{"compound": "Cr₃WTi₂C₆", "space_group": "C2/m, monoclinic", "method": "SevenNet-0 (machine-learned potential)", "bulk modulus [GPa]": 240}
{"compound": "ordered RhSbSe₀.₂₅S₀.₇₅", "space_group": "R3, rhombohedral", "method": "rMGGAC", "calculated smallest direct gap [eV]": 1.524}